Calculated properties

We ran r²SCAN on K2MnTe2 (space group Ibam) and found that its density is 3.54 g/cm³, its energy above competing phases is -39 meV/atom and its cohesive energy is 2.99 eV/atom.
We ran PBEsol+DMFT at 300 K with a fixed double counting, paramagnetic on MgNiRh2B (space group P4/mbm) (double counting: fixed, kelvin: 300) and found that its paramagnet's gap by DMFT is 0.0 eV, its mass enhancement by DMFT is 2.4, its electronic heat capacity coefficient γ by DMFT, per formula unit is 20.9 mJ/(mol K²), its paramagnet's largest lasting local moment along one axis by DMFT is 0.5 μB and its largest instantaneous local moment along one axis by DMFT is 1.17 μB.
When GaAlTe2 (space group I4cm) is calculated with HSE, the calculated band gap is 0.62 eV.
When SrEuAuAs (space group F-43m) is calculated with GGA-PBE, the largest atomic moment is 6.82 μB, the magnetisation is 0.76 T, the size of the spin polarisation at Fermi level is 85 % and the lead of parallel spins over the best other order is 9 meV per magnetic atom.
We ran PBEsol, quasi-harmonic to first order on YbU2ON2 (space group I4/mmm) and found that its mean linear thermal expansion at 300 K by PBEsol is 6.9 10⁻⁶/K, its mean linear thermal expansion from 300 to 1000 K by PBEsol is 8.0 10⁻⁶/K, its mean Grüneisen parameter at 300 K by PBEsol is 1.42 and its thermal pressure coefficient at 300 K by PBEsol is 3.91 MPa/K.
When GdReH4 (space group Cmcm) is calculated with r²SCAN, the largest atomic moment is 6.88 μB, the magnetisation is 0.00 T and the lead of parallel spins over the best other order is -2 meV per magnetic atom.
We ran r²SCAN on SrBeAsF (space group P4/nmm) and found that its bulk modulus is 68 GPa.
We ran r²SCAN on RbTiCl3 (space group P6_3/mmc) and found that its density is 3.00 g/cm³, its energy above competing phases is -39 meV/atom and its cohesive energy is 3.90 eV/atom.
We ran r²SCAN on NaLi2As (space group Fm-3m) and found that its lowest optical phonon at the zone centre (negative if imaginary) is 152.6 cm⁻¹.
When α-GaN (external pressure of 3 GPa) is calculated with GGA-PBEsol, the shear modulus (Hill average) is 107.2 GPa, the Young's modulus (Hill average) is 273.6 GPa, the elastic constant C11 is 358.8 GPa, the elastic constant C12 is 143.1 GPa and the elastic constant C13 is 106.0 GPa. In the lab, GaN (P63mc) at ambient pressure shows a shear modulus of 118 GPa, a Young's modulus of 308 GPa (single crystal) and a C12 of 145 GPa (298 K). In the lab, GaN (wurtzite, P63mc) at ambient pressure shows a C11 of 390 GPa (single crystal, bulk) and a C13 of 106 GPa.
When WB2O6 (space group Cm) is calculated with r2SCAN+rVV10, the calculated band gap is 3.45 eV.
We ran GGA-PBEsol on D022-TiGa3 ((001) in-plane biaxial strain of -0.5%) and found that its resistivity times mean free path, ρλ (in the basal plane) is 13.92 10⁻¹⁶ Ω m², its resistivity times mean free path, ρλ (along c) is 15.80 10⁻¹⁶ Ω m², its energy relative to the unstrained cell is 0.606 meV/atom and its mean in-plane stress, positive in tension is -1.410 GPa.
When a sheet of SiGe5P6 is calculated with GGA-PBEsol (remark: doubtful: the result may have an error that comes from the set-up or the analysis), the ionization energy is 5.70 eV.
We ran r²SCAN on BaMg15Se16 (space group I-43m) and found that its volume is 27.3 Å³/atom.
We ran r²SCAN on PaTaN3 (space group Cmcm) (wavelength: 633, thickness: 10) and found that its least plasma energy over polarisations is 1.19 eV, its ratio of the second-greatest to the greatest of the three principal plasma energies is 0.35, its reflectance at 633 nm is 37 %, its plasmonic quality −ε1/ε2 at 633 nm is 0.00, its lightness L* is 67 and its redness a* is 1.
When K2TeSe3 (space group Cc) is calculated with r2SCAN+rVV10, the net moment is 0.00 μB/atom.